Simulation summary

| crystal | space group | theory | refractive index at long wavelengths | electronic permittivity | refractive index at 589 nm | birefringence at long wavelengths | birefringence at 589 nm | onset of direct absorption at 1 per μm [eV] |
|---|---|---|---|---|---|---|---|---|
| rubidium sodium palladium oxide RbNa2PdO2 | Pnnm, orthorhombic | r2SCAN shifted to the HSE06 gap | 1.95 | 3.82 | 2.00 | 0.142 | 0.105 | 1.88 |